Simulation summary

LaIr2GaSi [#107] / rMS-RPBEl / unit cell volume (10 atoms): 181.2 Å³
V3Co6Zn2Ga [#71] / PET-OMat-S (machine-learned potential) / unit cell volume (24 atoms): 282.6 Å³ / volume per atom: 11.78 Å³
tetragonal indium monotelluride / HSE06 / unit cell volume: 528.6 Å³ / number of atoms in the cell: 16
Cu8Si [#139] / r²SCAN+rVV10 / unit cell volume (18 atoms): 204.8 Å³